{"formula": "TeClF5", "sg": "P-1", "xc": "r²SCAN+D4", "volume of the unit cell (Z = 2) [Å³]": 244.3, "volume per atom [Å³]": 17.45}
{"formula": "YCu2ScO4", "sg": "R-3m", "xc": "r²SCAN", "volume of the unit cell (hexagonal axes, Z = 3) [Å³]": 337.0, "volume per atom [Å³]": 14.04}
{"formula": "AgPt5", "sg": "C2/m", "xc": "r²SCAN", "volume of the unit cell [Å³]": 186.2, "number of formula units Z": 2}
{"formula": "Nb2Ir3Ru3", "sg": "P-3m1", "xc": "MS1", "volume of the unit cell (Z = 2) [Å³]": 231.4}
{"formula": "WMoS4", "sg": "Cmm2", "xc": "r²SCAN+D3(BJ)", "volume of the unit cell [Å³]": 218.4, "number of formula units Z": 2}
{"formula": "Pt2NiAgGa4", "sg": "Pm", "xc": "PBEsol", "volume of the unit cell (8 atoms) [Å³]": 121.2}
{"formula": "Fe3Co2", "sg": "P-3m1", "xc": "EAM (force field)", "volume of the unit cell (Z = 1) [Å³]": 66.58}
{"formula": "LaAgO3", "sg": "Ama2", "xc": "r²SCAN", "volume of the unit cell (20 atoms) [Å³]": 300.2}
{"formula": "4H-SnS2", "sg": "P6_3mc", "xc": "rVV10", "volume of the unit cell [Å³]": 141.9, "number of atoms in the cell": 6}
{"formula": "Sm2ThAlC", "sg": "P4_2/mmc", "xc": "r²SCAN", "volume of the unit cell (10 atoms) [Å³]": 254.4}
{"formula": "AgTl2GaF6", "sg": "P-3m1", "xc": "LDA", "volume of the unit cell (10 atoms) [Å³]": 167.6, "volume per atom [Å³]": 16.76}
{"formula": "IrCu3Ag2", "sg": "P-3m1", "xc": "PBEsol", "volume of the unit cell [Å³]": 82.08, "number of atoms in the cell": 6}